Computed values

Compound  Symmetry  Method  CIELAB lightness  Colour parameter a*  b*  Chroma in the CIE L*a*b* colour space
Sc4HfP5  Immm  DFT (r2SCAN)  70  -2  0.00  2
tetragonal N₅Ti₈  P4̄m2  DFT (r2SCAN)  78  1  3  3
rhombohedral Pt₃RhSb₈  R3̄  DFT (r2SCAN)  80  -1  -1  2
tetragonal Ru₂SiTi  P4/mmm  DFT (r2SCAN)  77  0.00  -2  2
monoclinic Cu₂La₃Ni₄  C2/m  DFT (r2SCAN)  79  0.00  1  1
tetragonal AlGePt₆  P4/mmm  DFT (r2SCAN)  82  2  -3  3
Ag2AuZn3  Fmmm  DFT (r2SCAN)  89  3  6  7
CuAl2-type dichromium boride  -  DFT (r2SCAN)  81  3  1  3
CsCl-type GaRh  -  DFT (r2SCAN)  73  -4  -2  5
orthorhombic BaGePt₂  Pmmn  DFT (r2SCAN)  78  -2  14  14
trigonal CaMg₃Zn₈  P3m1  DFT (r2SCAN)  89  0.00  0.00  0.00
La2YGaO  P4/mmm  DFT (r2SCAN)  80  4  4  5
Ca2RhPt2  Immm  DFT (r2SCAN)  76  1  -1  2
tetragonal CuGaY₂  P4/mmm  DFT (r2SCAN)  74  0.00  1  1
monoclinic GaIrY₂  P2₁/m  DFT (r2SCAN)  76  1  5  5
hexagonal CNb₂Se  P6₃/mmc  DFT (r2SCAN)  78  1  16  16
cubic HfIr₇  Fm3̄m  DFT (r2SCAN)  86  -3  6  7
trigonal As₂Ni₂PaTh  P3̄m1  DFT (r2SCAN)  74  -4  3  5
monoclinic Cu₂In₅La₄  P2/m  DFT (r2SCAN)  80  0.00  7  7
trigonal C₂O₄Ti₉  P3̄c1  DFT (r2SCAN)  76  2  0.00  2
tetragonal osmium dioxide  P4₂/mnm  DFT (r2SCAN)  86  -12  72  73
monoclinic AlGe₄Ni₂Y₄  C2/m  DFT (r2SCAN)  76  0.00  2  2
Fe3GaAl  R-3m  DFT (r2SCAN)  81  0.00  4  4
tetragonal MgP₃Pd₄Sr₂  P4̄m2  DFT (r2SCAN)  76  -7  22  23